Calculated properties

ilmenite-type ZnSiO3 (R-3) by DD-r²SCANH -> calculated minimum direct band gap 7.458 eV